First-principles data

K2Au2PaTe4 (C2/m) / r²SCAN+rVV10 shifted to the HSE06 gap / refractive index at 589 nm (nearly perpendicular to the ab plane): 2.87 / refractive index at 589 nm (nearly perpendicular to the ac plane): 3.44 / refractive index at 589 nm (at 8° from a): 3.40
Na4MnTeO6 (C2, No. 5) / r²SCAN+U shifted to the HSE06 gap / refractive index at long wavelengths: 1.75 / electronic permittivity: 3.07 / refractive index at 589 nm: 1.78 / birefringence at long wavelengths: 0.037 / birefringence at 589 nm: 0.043 / onset of direct absorption at 1 per μm: 4.02 eV
Ti4VO8 (C2/m), Mn substituting for Ti (site 3 of 3), 1 in 8 / r²SCAN+rVV10 (remark: doubtful: the run may have ended in a false, metastable or unconverged electronic or spin state) / density of states within about 0.4 eV of the Fermi level: 0.343 states/eV per atom / spin polarisation near the Fermi level: 9.52 % / net spin moment of the cell: 4.762 μB / largest spin moment on one atom: 2.053 μB
Lu2ZnNi2 (Immm, No. 71) / PBEsol / calculated band gap: 0.00 eV
In5GaAs2Sb4 (Pm, No. 6), -0.5% uniaxial deformation along [010] / r2SCAN / longest distance from Sb to its first shell of neighbours: 3.136 Å / mean transverse strain: 0.160 %
V2WO8 (Cm) / r2SCAN / mean electron effective mass: 1.40 m_e
LiBeSb (P63mc, No. 186) / r2SCAN / largest shear thickness coupling k2: 1.8 % / largest clamped film e31f: 0.41 C/m² / largest harvesting figure: 1.0 GPa
NaIrS2 (P-3m1, No. 164) / PBEsol (remark: doubtful) / static dielectric constant: 12.3
Ra2CrTaO6 (Fm-3m, No. 225) / r²SCAN+U / largest spin moment within a sphere: 2.49 μB
Hf2ZrNi (P4/mmm) / PBEsol / formation energy: -0.23 eV/atom
Zr2Ni3RhSi4 (P-4m2, No. 115) / r2SCAN / net magnetic moment: 0.00 μB/atom
AgAlS2 (R-3m), holes / HSE06 + SOC / highest power factor over relaxation time (300 K): 25 ×10¹⁰ W/(m K² s) / highest power factor over relaxation time (600 K): 55 ×10¹⁰ W/(m K² s) / highest power factor over relaxation time (900 K): 91 ×10¹⁰ W/(m K² s)
AgCoSe2 (R-3m, No. 166) / r2SCAN / field gradient Vzz (Ag): -18.3 ×10²¹ V/m² / field gradient's asymmetry (Ag): 0.00 / field gradient Vzz (Co): 3.70 ×10²¹ V/m² / field gradient's asymmetry (Co): 0.00 / quadrupole coupling size (Co): 37.6 MHz / highest NQR line (Co): 8.06 MHz
Rb2HgSnTe4 (I-42m, No. 121) / r²SCAN+rVV10 / electrons per atom (filled shells, Sn 5p): 2.3 / electrons per atom (filled shells, Te 5s): 1.8 / band centre from the valence band top (filled shells, Te 5s): -10.26 eV / electrons per atom (filled shells, Te 5p): 4.7 / band centre from the valence band top (filled shells, Te 5p): -1.48 eV
RbNp(PO4)2 (P-3) / HSE06 / calculated least direct gap: 3.15 eV
KHS3 (P21) / r2SCAN / electron density of states mass: 1.8 m_e / effective density of conduction states at 300 K: 6e+19 per cm³ / distance to the next conduction band: 0.33 eV / hole mass: 1.8 m_e / hole density of states mass: 2.6 m_e / effective density of valence states at 300 K: 1e+20 per cm³